Calculated properties

When monoclinic FeV2Se4 in C2/m is calculated with DFT-r2SCAN, the maximum local moment m_max is 3.50 μ_B, the saturation magnetic polarisation J_s is 0.00 T, the absolute spin polarisation at the Fermi level is 0.0 % and the FM stabilisation energy against the most favourable competing order is -9 meV per magnetic atom.
We ran r2SCAN+U on triclinic MnMoCl6 in P1 (remark: the magnetic order is undecided) and found that its maximum local moment m_max is 4.47 μ_B, its saturation magnetic polarisation J_s is 0.39 T and its FM stabilisation energy against the most favourable competing order is 1 meV per magnetic atom.
We ran r2SCAN+U on triclinic CaFe2O4 (monocalcium ferrite) in P-1 and found that its maximum local moment m_max is 3.99 μ_B, its saturation magnetic polarisation J_s is 0.00 T and its FM stabilisation energy against the most favourable competing order is -3.9 meV per magnetic atom. In the lab, CaFe2O4 (Pnma) shows an ordered moment of 4 μB (for Fe, 4.2 K).
We ran DFT-r2SCAN on CsNb9S18 in P-6m2 (remark: the magnetic order is undecided) and found that its maximum local moment m_max is 0.44 μ_B, its saturation magnetic polarisation J_s is 0.03 T and its FM stabilisation energy against the most favourable competing order is -1 meV per magnetic atom.
We ran r2SCAN+rVV10 on monoclinic RbKCrCl4 in P21 and found that its maximum local moment m_max is 3.41 μ_B, its saturation magnetic polarisation J_s is 0.00 T and its FM stabilisation energy against the most favourable competing order is -1.9 meV per magnetic atom.
When KV3O5 in P21 is calculated with r2SCAN+U, the maximum local moment m_max is 1.50 μ_B, the saturation magnetic polarisation J_s is 0.00 T and the FM stabilisation energy against the most favourable competing order is -31 meV per magnetic atom.
We ran DFT-r2SCAN on trigonal CoPt2O6 in P-31m and found that its maximum local moment m_max is 0.70 μ_B, its saturation magnetic polarisation J_s is 0.00 T and its FM stabilisation energy against the most favourable competing order is -9.3 meV per magnetic atom.
When rhombohedral La2Co17 in R-3m is calculated with DFT-PBE, the maximum local moment m_max is 1.74 μ_B, the saturation magnetic polarisation J_s is 1.19 T, the absolute spin polarisation at the Fermi level is 73 % and the FM stabilisation energy against the most favourable competing order is 219 meV per magnetic atom.
When triclinic MnFeOF5 in P1 is calculated with r2SCAN+rVV10, the maximum local moment m_max is 3.74 μ_B, the saturation magnetic polarisation J_s is 0.00 T and the FM stabilisation energy against the most favourable competing order is -118 meV per magnetic atom.
When NiTiN2 in R-3m is calculated with r2SCAN+rVV10, the maximum local moment m_max is 1.45 μ_B, the saturation magnetic polarisation J_s is 0.00 T and the FM stabilisation energy against the most favourable competing order is -39 meV per magnetic atom.
When rhombohedral Ba2Hf5Be12 in R-3m is calculated with DFT-r2SCAN, the maximum local moment m_max is 0.09 μ_B, the saturation magnetic polarisation J_s is 0.02 T, the absolute spin polarisation at the Fermi level is 0.0 % and the FM stabilisation energy against the most favourable competing order is 4 meV per magnetic atom.
We ran r2SCAN+U on orthorhombic CsFeF3 in Cmmm and found that its maximum local moment m_max is 3.52 μ_B, its saturation magnetic polarisation J_s is 0.00 T and its FM stabilisation energy against the most favourable competing order is -29 meV per magnetic atom. Experimentally, CsFeF3 (6H, P63/mmc) has a saturation moment per atom of 0.262 μB.